formula, symmetry, functional, unit cell volume (6 atoms) [Å³], volume per atom [Å³]
Au4ScCa, P4/mmm, PBEsol, 114.4, 19.07